DFT results

Crystal & Space group & Functional & Result \\
\hline
Ca2NpHfN4 & P2/m & r2SCAN meta-GGA & cell volume (Z = 1) 112.8 Å³ \\
Pd8Au & C2/m & DFT (PBEsol) & cell volume (18 atoms) 266.2 Å³; volume per atom 14.79 Å³ \\
NiPd & R-3m & r2SCAN meta-GGA & cell volume (hexagonal axes) 78.82 Å³; number of formula units Z 3 \\
Al5P2As2Sb & Imm2 & DFT-LDA & cell volume 449.8 Å³; number of formula units Z 2 \\